ZnScNpO6 [P-31c] by r²SCAN → ab-plane hole mass 2.9 m0, c-axis hole effective mass 2.8 m0
C5H6NO7V3 [#4] by r2SCAN+rVV10 → mean-field critical temperature 189 K, T_CW -145 K, spin-wave bandwidth 99 meV, max. magnon speed 23 km s⁻¹